## chalcopyrite ZnSnP₂ in I-42d, no. 122, uniaxially strained by +0.8% along [001]
PET-OMat-S (machine-learned potential) results
lowest optical phonon at the zone centre (negative if imaginary): 81.33 cm⁻¹

## zinc-blende GaP in F-43m, no. 216, interstitial gallium, in the growth limit that most favours this defect
r2SCAN with HSE06 band edges results
formation energy with Fermi level at valence band top (charge +2): 1.88 eV
formation energy with Fermi level at valence band top (charge +1): 2.42 eV
formation energy with Fermi level at valence band top (charge 0): 4.66 eV

## orthorhombic bismuth trifluoride (100) with a trigonal SrZn₂As₂(0001) overlayer
r2SCAN+rVV10 with HSE06 band edges results
valence offset (film less substrate): 4.33 eV

## NiSe₂Br in C2/m, no. 12
r2SCAN+rVV10 results
mean Bader basin volume (Ni): 10.2 Å³
mean Bader basin volume (Se): 23.8 Å³
mean Bader basin volume (Br): 32.1 Å³

## Y₄Ru₃Pd in P4/mmm, no. 123
DFT (PBEsol) results
formation energy: -0.4 eV/atom

## Sr₃Ga₂As₄ in C2/c, no. 15, sodium substituting for strontium (6-fold site), on 1 of 12 sublattice sites
PET-MAD-S 1.6+D3(BJ) (machine-learned potential) results
substitution energy: 1.8 eV

## C₁₆H₁₄N₂O₁₀ in P-1, no. 2
r2SCAN+rVV10 shifted to the HSE06 gap results
refractive index at long wavelengths: 1.83
electronic permittivity: 3.34
refractive index at 589 nm: 1.92
birefringence at long wavelengths: 0.609
birefringence at 589 nm: 0.785
onset of direct absorption at 1 per μm: 3.08 eV

## YRh₂Ga₂, film with its surfaces parallel to the (100) planes, ≈8-Å-thick layer with the outermost Ga substituted by Ge, indices in the ordered crystal's lattice basis
OFR2 results
density of states within about 0.2 eV of the Fermi level: 0.643 states/eV per atom

## BaCe2ZnS5 in I4/mcm
DFT (r2SCAN) results
electron mass (in the ab plane): 0.88 m_e
electron mass (along c): 1.8 m_e

## LiAgSc₂Se₃Te in P1, no. 1
PET-MAD-S 1.6 (machine-learned potential) results
lowest optical phonon at the zone centre (negative if imaginary): 32.33 cm⁻¹

## Cu2InGaSe3S in P1
DFT (PBEsol) results
formation energy: -0.5 eV/atom

## BaY2PtO5 in P4/mbm
GW (G₀W₀@r2SCAN) results
computed band gap: 4.3 eV

## Ca₄N₂Se in Cmcm, no. 63
DFT (r2SCAN) results
electronic permittivity: 5.89
ionic permittivity: 17.1
refractive index: 2.43
birefringence: 0.028
reflectance below the gap: 0.174
electronic polarisability: 20.4 Å³ per formula unit

## Na2Cu2Se3 in C2/m
DFT (r2SCAN) results
wavelength (dip in reflectance): 440 nm
reflectance (dip in reflectance): 12 %

## CuAuAl₂O₄ in P-6m2, no. 187
r2SCAN with spin–orbit coupling results
remark: The undoped crystal's own electrons and holes change the coefficient by 10 μV/K or more up to 10¹⁸ per cm³ at 900 K, and the second set's often at heavier doping and lower temperature too. Those values hang on the gap, and on giving electrons and holes the same relaxation time. r2SCAN usually makes a gap too narrow. HSE06 gives these bands a gap of 2.11 eV
undoped conductivity over relaxation time (a, 900 K): 0.0041 ×10¹⁸ per Ω m s
undoped conductivity over relaxation time (c, 900 K): 0.0046 ×10¹⁸ per Ω m s

## Tl3(CO3)F in P63/m
DFT (r2SCAN) results
nearest neighbours (C–O): 1.29 Å
nearest neighbours (Tl–O): 2.60 Å
nearest neighbours (Tl–F): 2.73 Å

## Na₂CS₃ in C2/c, no. 15
DFT (r2SCAN) results
volume: 21 Å³/atom

## AgCl in R3m, no. 160
DFT (PBEsol) results
bulk modulus: 39 GPa
experimental value: AgCl (Fm-3m): bulk modulus 43.4 GPa (295 K, calculated from measured elastic constants)

## Ti₅PtZn₂ in I4/mmm, no. 139
DFT (r2SCAN) results
plasma frequency: 3.34 eV
rms Fermi velocity: 2.80 ×10⁵ m/s
resistivity times mean free path: 13.7 ×10⁻¹⁶ Ω m²
lowest plasma frequency: 1.29 eV
highest plasma frequency: 3.99 eV
resistivity times mean free path along best axis: 9.76 ×10⁻¹⁶ Ω m²

## ThRuH₆ in R-3m, no. 166
hybrid DFT (HSE06) results
computed least direct gap: 3.62 eV
computed band gap with spin-orbit coupling: 3.23 eV
computed least direct gap with spin-orbit coupling: 3.60 eV

## TiIrBi in F-43m, no. 216
hybrid DFT (HSE06) results
computed band gap: 1.3 eV

## Ca₈Cu₂In in C2/m, no. 12
DFT (r2SCAN) results
quadrupole coupling size (In): 6.79 MHz
highest NQR line (In): 1.07 MHz

## K₂PbO₃ in Pnma, no. 62
DFT (r2SCAN) results
distance to the next valence band: 0.00 eV

## LaIr₃Al₅ in Pnma, no. 62
DFT (r2SCAN) results
field gradient Vzz (La): 7.55 ×10²¹ V/m²
field gradient's asymmetry (La): 0.90
quadrupole coupling size (La): 37.6 MHz
highest NQR line (La): 7.36 MHz